First-principles data

IrRu3 (P6_3/mmc) | MS0 | cell volume (Z = 2): 107.6 Å³
MgPd5AlGa (Fmm2) | PET-OMat-S (machine-learned potential) | unit-cell volume: 485.6 Å³ | number of atoms in the cell: 32 | volume per atom: 15.18 Å³
In5BP3Sb3 (P3m1) | PBEsol | unit cell volume (12 atoms): 324.8 Å³ | volume per atom: 27.07 Å³
Cs2Mg2PAs (P4mm) | r2SCAN | cell volume V: 180.9 Å³ | number of formula units Z: 1 | volume per atom: 30.15 Å³
YRh2GeAs (I4mm) | PBEsol | unit cell volume: 170.0 Å³ | number of atoms in the cell: 10 | volume per atom: 17.00 Å³
MgCdTe2 (R3m) | MACE-MPA-0 (machine-learned potential) | unit cell volume (hexagonal axes, 12 atoms): 427.9 Å³
PdAuAg6 (P4/mmm) | r2SCAN | volume of the conventional unit cell: 135.8 Å³ | number of atoms in the cell: 8 | volume per atom: 16.98 Å³
Ge3C (P3m1) | MACE-MPA-0 (machine-learned potential) | volume of the conventional unit cell (Z = 2): 138.7 Å³ | volume per atom: 17.34 Å³
Al4NP2As (P3m1) | GFN1-xTB (tight binding) | volume of the unit cell: 308.4 Å³ | number of atoms in the cell: 16 | volume per atom: 19.28 Å³
MnCoFe6Pt2Ni6 (Cm) | SevenNet-0 (machine-learned potential) | volume of the unit cell (Z = 2): 377.1 Å³
MgZnSn2P4O16 (C2/m) | r2SCAN | cell volume: 549.4 Å³ | number of formula units Z: 2 | volume per atom: 11.45 Å³
WRh3Al2 (P4/mmm) | PBEsol | cell volume V (Z = 1): 81.17 Å³